First-principles data

With r²SCAN, we obtain for VFe6Co (space group P4/mmm) an interband part of Im ε(ω) at a photon energy of 3 eV of 19 and an interband part of Im ε(ω) at a photon energy of 5 eV of 6.7.
With r²SCAN, we obtain for NiSc2Si2 (space group P4/mbm) an interband part of Im ε(ω) at a photon energy of 3 eV of 14 and an interband part of Im ε(ω) at a photon energy of 5 eV of 9.8.
Calculations on GaZn2Ni3 (space group P4/mmm) with r²SCAN yield an interband part of Im ε(ω) at a photon energy of 3 eV of 7.3 and an interband part of Im ε(ω) at a photon energy of 5 eV of 8.5.
With r²SCAN, we obtain for AuAgMg2Ba (space group I4mm) an interband part of Im ε(ω) at a photon energy of 3 eV of 3.7 and an interband part of Im ε(ω) at a photon energy of 5 eV of 4.3.